BaCdAsF (P4/nmm); HSE; unit cell volume (8 atoms) 188.7 Å³
CdZn₅S₆ (P3m1, trigonal); Stillinger-Weber (force field); unit cell volume 246.8 Å³; number of formula units Z 1
SmVSb₃ (Pbcm, orthorhombic); GGA-PBEsol; unit cell volume 470.8 Å³; number of formula units Z 4
SrPbO₂ (C2/c, monoclinic); r²SCAN; unit cell volume 284.8 Å³; number of formula units Z 4
La₂ScTe (Cmme, orthorhombic); PET-MAD-S 1.6 (machine-learned potential); unit cell volume (Z = 8) 1077 Å³
RbAsTe2 (R3m); PET-MAD-S 1.6+D3(BJ) (machine-learned potential); unit cell volume (hexagonal axes, 12 atoms) 397.2 Å³
SbNbC2 (P63mc); LDA (remark: doubtful: it relaxed to a cell whose proportions differ from the given one's by over 8%); unit cell volume (Z = 2) 138.9 Å³; volume per atom 17.36 Å³
ordered Si₀.₅Sn₀.₅ (P6₃mc, hexagonal); PET-MAD-S 1.6 (machine-learned potential); unit cell volume (4 atoms) 109.6 Å³; volume per atom 27.39 Å³
ScTaBi (I4/mmm); GGA-PBEsol; unit cell volume 258.7 Å³; number of atoms in the cell 12
ordered Hf₀.₅Ti₀.₅ (C2, monoclinic); PET-OMAD-S (machine-learned potential); unit cell volume (12 atoms) 230.9 Å³
InAlO₃ (R32, rhombohedral); r²SCAN; unit cell volume (hexagonal axes, Z = 6) 315.9 Å³
Sc₂InGaO₆ (R3, rhombohedral); GGA-PBEsol; unit cell volume (hexagonal axes) 340.6 Å³; number of formula units Z 3; volume per atom 11.35 Å³